Computed values

[HSE06+SOC] spinel zinc indate, hole-type charge carriers: Seebeck coefficient at 600 K (doping 1e+18 per cm³) = 894 μV/K, Seebeck coefficient at 600 K (doping 1e+19 per cm³) = 695 μV/K, Seebeck coefficient at 600 K (doping 1e+20 per cm³) = 497 μV/K, Seebeck coefficient at 600 K (doping 1e+21 per cm³) = 297 μV/K